Simulation summary

crystal; symmetry; method; calculated a_V (lowest direct gap) [eV]; logarithmic volume derivative of the magnetic moment; bulk modulus under hydrostatic loading [GPa]
Mn3Cr2V(PO4)6; P1, no. 1; r2SCAN+U; -0.85; 0.21; 138
Ce3ZnAlS7; P6_3, no. 173; r2SCAN; 1.88; 0.12; 54.1
ZnNiTe3O8; C2, no. 5; r2SCAN+U; 0.98; 0.00; 55.6